Simulation summary

Compound  Symmetry  Theory  Remark  Net moment [μB/formula unit]
monoclinic Ca<sub>3</sub>Si<sub>2</sub>O<sub>7</sub>  P2<sub>1</sub>/c  DFT (r2SCAN)  -  0.00
ZrNb₂ReS₈  P3m1  HSE06+D3(BJ)  another spin order may be lower  1.48